Formula  Symmetry  Functional  Remark  Result
orthorhombic palladium dioxide (PdO2)  Pnnm  r2SCAN+rVV10  -  volume of the unit cell (6 atoms) 62.10 Å³; volume per atom 10.35 Å³
orthorhombic ZrCrSi  Pnma  r2SCAN meta-GGA  -  volume of the unit cell 197.2 Å³; number of formula units Z 4
monoclinic NbPd  P2/m  MACE-MPA-0 (machine-learned potential)  -  volume of the unit cell 98.07 Å³; number of formula units Z 3; volume per atom 16.34 Å³
trigonal MgTiTeO6  P312  r2SCAN+D3(BJ)  -  volume of the unit cell 99.44 Å³; number of formula units Z 1
BaWO4  I41/amd  vdW-DF3-opt1  -  volume of the unit cell 457.7 Å³; number of formula units Z 4
AlBNP  P-6m2  rVV10  doubtful: it relaxed to a cell whose proportions differ from the given one's by over 8%  volume of the unit cell (Z = 1) 61.65 Å³
Mn2NiAuPb2  R3m  DFT (PBE)  -  volume of the unit cell (hexagonal axes) 375.1 Å³; number of atoms in the cell 18; volume per atom 20.84 Å³
rhombohedral Sc4As3  R-3m  r2SCAN+rVV10  -  volume of the unit cell (hexagonal axes, 21 atoms) 460.7 Å³
monoclinic Sc2In2GaN5  C2/m  DFT (PBEsol)  -  volume of the unit cell 228.1 Å³; number of formula units Z 2
cubic Ra2LuNbO6  Fm-3m  r2SCAN meta-GGA  -  volume of the unit cell 608.0 Å³; number of formula units Z 4
TiRu2RhAl2  Cmmm  optB86b-vdW  -  volume of the unit cell (12 atoms) 164.2 Å³
tetragonal ordered Cd1.5Mg0.5CuO3  P4mm  rVV10  -  volume of the unit cell (12 atoms) 169.4 Å³
Co3PtSi8  Cmmm  GFN1-xTB (tight binding)  -  volume of the unit cell (24 atoms) 350.2 Å³; volume per atom 14.59 Å³
monoclinic Hf2ZrTiO8  C2/m  MACE-MPA-0 (machine-learned potential)  -  volume of the unit cell 256.1 Å³; number of formula units Z 2; volume per atom 10.67 Å³
orthorhombic In3Ga2N3Sb2  Imm2  DFT (PBEsol)  -  volume of the unit cell 389.6 Å³; number of formula units Z 2
Si4SeS3  C2  rVV10  -  volume of the unit cell 392.7 Å³; number of atoms in the cell 16
chalcopyrite GaSb0.5As0.5  -  HSE06+D3  -  volume of the unit cell (16 atoms) 395.0 Å³; volume per atom 24.69 Å³
Te4As3PS2  Cm  PET-OMAD-S+D3(BJ) (machine-learned potential)  -  volume of the unit cell 453.1 Å³; number of atoms in the cell 20
tetragonal TiSiC2  P-4m2  PET-OMat-S (machine-learned potential)  -  volume of the unit cell 47.85 Å³; number of atoms in the cell 4
CdZn3Te4  P-43m  DFT (PBEsol)  -  volume of the unit cell 235.9 Å³; number of formula units Z 1; volume per atom 29.48 Å³
tetragonal TaSiP  P4/nmm  DFT-LDA  -  volume of the unit cell (6 atoms) 87.93 Å³; volume per atom 14.66 Å³
trigonal Ga8Se5S3  P3m1  rev-vdW-DF2  -  volume of the unit cell 379.1 Å³; number of formula units Z 1; volume per atom 23.70 Å³
orthorhombic In2BiS4  Imma  DFT (PBEsol)  -  volume of the unit cell 711.4 Å³; number of atoms in the cell 28; volume per atom 25.41 Å³
rhombohedral CuSbS3  R-3  r2SCAN+rVV10  -  volume of the unit cell (hexagonal axes) 620.7 Å³; number of atoms in the cell 30
tetragonal ordered Ba0.5Sr0.5MgSi  P4mm  PET-OMAD-S (machine-learned potential)  -  volume of the unit cell (6 atoms) 157.9 Å³
rhombohedral TlLu15Bi16O48  R3  r2SCANh  -  volume of the unit cell (hexagonal axes, 240 atoms) 3682 Å³
cubic manganese metal (Mn)  Im-3m  MEAM (force field)  -  volume of the unit cell 24.94 Å³; number of atoms in the cell 2
tetragonal Sc3Se  I-4  DFT (PBEsol)  -  volume of the unit cell (Z = 8) 651.9 Å³
orthorhombic CsMnO2  Cmcm  r2SCAN+rVV10  -  volume of the unit cell 346.2 Å³; number of atoms in the cell 16; volume per atom 21.64 Å³
monoclinic zinc pyroarsenate (Zn2As2O7)  C2/m  DFT (PBEsol)  -  volume of the unit cell 261.8 Å³; number of atoms in the cell 22
triclinic nitrogen dioxide (NO2)  P1  rev-vdW-DF2  -  volume of the unit cell 78.66 Å³; number of atoms in the cell 6
Fe4Ir2GaSi  P-4m2  PET-OMat-S (machine-learned potential)  -  volume of the unit cell 101.6 Å³; number of atoms in the cell 8